Simulation summary

Hg₂SnSe₄ (space group I4̄, no. 82) was studied in r2SCAN+rVV10 and r2SCAN (remark: signs depend on the cell's orientation), where its e14 component of the piezoelectric stress tensor equals 0.40 C/m2, its e15 component of the piezoelectric stress tensor equals 0.00 C/m2, its e31 component of the piezoelectric stress tensor equals -0.04 C/m2 and its e36 component of the piezoelectric stress tensor equals 0.42 C/m2.

Within r2SCAN and HSE06, Gd₃CuSiS₇ (space group P6₃, no. 173) (remark: signs depend on the cell's orientation) is found to have an e14 component of the piezoelectric stress tensor of -0.07 C/m2, an e15 component of the piezoelectric stress tensor of -0.26 C/m2, an e31 component of the piezoelectric stress tensor of -0.44 C/m2 and an e33 component of the piezoelectric stress tensor of 1.22 C/m2.

Li₂CdSiS₄ (space group Pmn2₁, no. 31) was studied in r²SCAN (remark: signs depend on the cell's orientation), where its e15 component of the piezoelectric stress tensor equals -0.17 C/m2, its e24 component of the piezoelectric stress tensor equals -0.15 C/m2, its e31 component of the piezoelectric stress tensor equals -0.17 C/m2, its e32 component of the piezoelectric stress tensor equals -0.23 C/m2 and its e33 component of the piezoelectric stress tensor equals 0.35 C/m2.

afwillite (Ca₃Si₂O₆(OH)₂·2H₂O) was studied in r²SCAN (remark: signs depend on the cell's orientation), where its e11 component of the piezoelectric stress tensor equals -0.28 C/m2, its e12 component of the piezoelectric stress tensor equals 0.21 C/m2, its e13 component of the piezoelectric stress tensor equals -0.35 C/m2, its e15 component of the piezoelectric stress tensor equals -0.42 C/m2, its e24 component of the piezoelectric stress tensor equals -0.23 C/m2 and its e26 component of the piezoelectric stress tensor equals 0.23 C/m2.